[r2SCAN] B2Ba4N4O (C2/m): magnetic moment per formula unit = 0.00 μB
[r²SCAN+rVV10] AgBr6InNa (P312): magnetic moment per formula unit = 1.00 μB
[r2SCAN] LaSi2Tc4 (Cmmm): magnetic moment per formula unit = 0.00 μB
[r2SCAN] EuGaSi (P-6m2): magnetic moment per formula unit = 0.00 μB
[HSE06] ilmenite MgO3Sn: magnetic moment per formula unit = 0.00 μB
[LDA+SOC] Al2Co4CrNi (R-3m) (remark: another spin order may be lower): magnetic moment per formula unit = 4.79 μB
[r2SCAN] B2Mo2Ti (P4/mbm): magnetic moment per formula unit = 0.00 μB
[r2SCAN] LuNi2P2Sc (Pmn21): magnetic moment per formula unit = 0.00 μB
[r2SCAN] Bi2SnSr2 (Immm): magnetic moment per formula unit = 0.00 μB
[r²SCAN+rVV10] CuGe2SbSiTe (P3m1): magnetic moment per formula unit = 0.00 μB
[r2SCAN] La2NiO4 (Cmce): magnetic moment per formula unit = 0.00 μB
[r2SCAN] BHO2 (P21): magnetic moment per formula unit = 0.00 μB
[LDA] CuNiRh (Imm2) (remark: another spin order may be lower): magnetic moment per formula unit = 0.98 μB
[r²SCAN+rVV10] K2CuAuBr6 (P21): magnetic moment per formula unit = 0.00 μB
[r2SCAN] CeNpN3 (Pnma): magnetic moment per formula unit = 2.0 μB
[r²SCAN+rVV10] Cu2LaNa2Te4 (C2/m): magnetic moment per formula unit = 0.00 μB
[r2SCAN] CaLiMgPTe (P3m1): magnetic moment per formula unit = 0.00 μB
[r2SCAN] H6Ir2Mg3 (P-3m1): magnetic moment per formula unit = 0.00 μB
[r2SCAN] Y3ONSe2 (C2/m): magnetic moment per formula unit = 0.00 μB
[r2SCAN] BiO4Sb (P-1): magnetic moment per formula unit = 0.00 μB
[r²SCAN+D4] AcS2SeY (Pnma): magnetic moment per formula unit = 0.00 μB
[PBE] GeO2 (P1): magnetic moment per formula unit = 0.00 μB
[r2SCAN] LuPd2Au (P4/mmm): magnetic moment per formula unit = 0.00 μB
[PBE] MnO6Sr2Ti (Fm-3m) (remark: not the ground state): magnetic moment per formula unit = 3.0 μB